Compound; Space group; System; Method; Remark; Result
C2H6O2; P212121; -; HSE06 hybrid DFT; -; calculated E_gap 7.44 eV
P1 Rb1 S3; Immm; neutral P-site vacancy (V_P), 40-atom supercell, referenced to the pure elements; r2SCAN+D3(BJ)-ATM; doubtful: it includes the strain energy of another functional's geometry; formation energy 2.26 eV
Ag1 F1 O4 Ru1; C2/m; -; r2SCAN meta-GGA; -; electron effective mass m* 3.50 m_e
Be5 Pt2 Rh4; I4mm; -; DFT-LDA; -; formation energy per atom -0.63 eV per atom
Y5Zn2Te2; Cmcm; -; r2SCAN+rVV10; -; magnetic moment 0.08 μB per atom
Cu4 Ga6 La1; P-6m2; -; r2SCAN meta-GGA; -; "L* value 87; redness (a*) 1; CIELAB b* 2; C*ab 2"
As7 Ga8 P1; F-43m; Mn substitutional on Ga (Mn_Ga), atomic position 16e: 0.13, 0.13, 0.13; r2SCAN with HSE06 band edges; further charges may be stable; "number of unpaired electrons in the 0 charge state 4; number of unpaired electrons in the -1 charge state 5"
Mg1 Mo2 O7; P21/c; -; r2SCAN meta-GGA; -; "principal component of the electric field gradient at the magnesium site -0.175 ×10²¹ V/m²; η of the EFG at Mg 0.41; magnitude of CQ(Mg) 0.842 MHz; highest pure quadrupole resonance frequency of magnesium 0.245 MHz"
Co1 Dy2 Ga8; P4/mmm; -; r2SCAN meta-GGA; -; V/N 17.6 Å³ per atom
Al1 Ca3 N1; Pm-3m; -; r2SCAN+D3(BJ); -; V/N 23.2 Å³ per atom
Na2 Pt1 S2; Cmc21; -; r2SCAN meta-GGA; -; "F_vib including zero-point energy at 50 K 34 meV atom⁻¹; F_vib including zero-point energy at 100 K 30 meV atom⁻¹; F_vib including zero-point energy at 200 K 12 meV atom⁻¹; F_vib including zero-point energy at 298 K -16 meV atom⁻¹; F_vib including zero-point energy at 600 K -146 meV atom⁻¹; F_vib including zero-point energy at 1000 K -377 meV atom⁻¹"
In4 Ir4 Sr3; I-43m; (100)-oriented surface, terminated by a half-occupied layer of Sr, with 2 Ir beneath; r2SCAN meta-GGA; -; "mean surface energy γ 1.19 J m⁻²; mean surface stress (fxx + fyy)/2 (tension positive) 0.3 N/m"
KRb3SeSO6; P3m1; -; DFT (PBEsol); -; "mean electronic dielectric constant ε∞ 2.626; directionally averaged long-wavelength refractive index 1.621; birefringence n∥ − n⊥ relative to the optic axis -0.040"
Zn2MoO4(Se0.2Te0.8O3); P21; disordered solid solution; r2SCAN meta-GGA; -; "mixing enthalpy -0.4 meV atom⁻¹; solid-solution interaction parameter W -0.026 eV per shared site; theoretical density 4.89 g/cm^3; relative excess volume V^E/V_Vegard -0.1 %"
O5 V2; P21/c; mobile holes (h⁺); HSE06 with spin–orbit coupling; The holes are so heavy that they may hop rather than move in bands, which the calculation assumes; "peak τ-scaled power factor σS²/τ at 300 K 17 ×10¹⁰ W/(m K² s); peak τ-scaled power factor σS²/τ at 600 K 22 ×10¹⁰ W/(m K² s); peak τ-scaled power factor σS²/τ at 900 K 22 ×10¹⁰ W/(m K² s)"
O1 S1 Sc3; Cmcm; -; r2SCAN meta-GGA; -; "plasma energy 2.90 eV; RMS Fermi velocity 3.58 ×10⁵ m/s; figure of merit ρ0λ 22.1 ×10⁻¹⁶ Ω m²; lowest Drude plasma frequency 2.45 eV; maximum plasma frequency 3.42 eV; ρ × λ (best axis) 15.9 ×10⁻¹⁶ Ω m²"